Simulation summary

rocksalt cadmium monosulfide, (111) surface, top layer a half layer of S, then Cd, from the bulk band edges by DFT (r2SCAN) => surface ionization energy 6.76 eV; vs observed: CdS (P63mc): surface ionisation energy 7.21 eV
HgZnTe2 (space group Pmc21), (100) surface, ending in ZnTe over HgTe, from the bulk band edges by hybrid DFT (HSE06) => surface ionization energy 5.33 eV